Calculated properties

Formula; Space group; System; Functional; Remark; Seebeck coefficient at 600 K (doping 1e+18 per cm³) [μV/K]; Seebeck coefficient at 600 K (doping 1e+19 per cm³) [μV/K]; Seebeck coefficient at 600 K (doping 1e+20 per cm³) [μV/K]; Seebeck coefficient at 600 K (doping 1e+21 per cm³) [μV/K]
BaTiGeO5; C2/c, monoclinic; holes in the valence band; r2SCAN with spin–orbit coupling; -; 837; 638; 440; 243
Bi3SbSe6; P21/m; holes; r2SCAN with spin–orbit coupling; The undoped crystal's own electrons and holes change the coefficient by 10 μV/K or more up to 10¹⁸ per cm³ at 600 K and up to 10¹⁹ at 900 K, and the second set's often at heavier doping and lower temperature too. Those values, of which some even have their sign reversed, hang on the gap, and on giving electrons and holes the same relaxation time. r2SCAN usually makes a gap too narrow. HSE06 gives these bands a gap of 0.86 eV; 459; 474; 281; 109
SnHPO3; Cc, monoclinic; holes in the valence band; r2SCAN with spin–orbit coupling; -; 662; 464; 269; 99
calcium-intercalated graphite (CaC6); -; holes in the valence band; r2SCAN with spin–orbit coupling; The undoped crystal's own electrons and holes change the coefficient by 10 μV/K or more up to 10²¹ per cm³ at 300 K, up to 10²¹ at 600 K and up to 10²¹ at 900 K, and the second set's often at heavier doping and lower temperature too. Those values, of which some even have their sign reversed, hang on the overlap, and on giving electrons and holes the same relaxation time. r2SCAN can close a real gap. HSE06 gives these bands no gap; -3; -3; -3; -4
Ca4MgAl2Si3O14; P1, triclinic; holes in the valence band; r2SCAN with spin–orbit coupling; The holes are so heavy that they may hop rather than move in bands, which the calculation assumes; 744; 545; 346; 137
GeNb3S6; P63/mcm; holes; r2SCAN with spin–orbit coupling; The undoped crystal's own electrons and holes change the coefficient by 10 μV/K or more up to 10²¹ per cm³ at 300 K, up to 10²¹ at 600 K and up to 10²¹ at 900 K, and the second set's often at heavier doping and lower temperature too. Those values hang on the overlap, and on giving electrons and holes the same relaxation time. r2SCAN can close a real gap. HSE06 gives these bands no gap; 26; 26; 26; 22
barium titanium tin oxide Ba3TiSn2O9; P-3m1, trigonal; electrons in the conduction band; HSE06 with spin–orbit coupling; -; -465; -272; -115; -85
Cd5OS4; I-4m2; holes; r2SCAN with spin–orbit coupling; The undoped crystal's own electrons and holes change the coefficient by 10 μV/K or more up to 10¹⁸ per cm³ at 900 K, and the second set's often at heavier doping and lower temperature too. Those values hang on the gap, and on giving electrons and holes the same relaxation time. r2SCAN usually makes a gap too narrow; 715; 516; 319; 135